Calculated properties

With HSE, we obtain for Rb2TlNpF8 (space group I-4m2) a calculated min. direct gap of 2.36 eV.
Calculations on TaSbO₅ (space group Cc, #9) with HSE yield a calculated min. direct gap of 4.14 eV.
Calculations on Rb2LaHgF8 (space group P-1) with HSE yield a calculated min. direct gap of 2.57 eV and a calculated band gap in the presence of spin-orbit coupling of 2.14 eV.
Calculations on Ga₂YBa₃O₈ (space group C2/m, #12) with r²SCAN yield a calculated min. direct gap of 1.52 eV.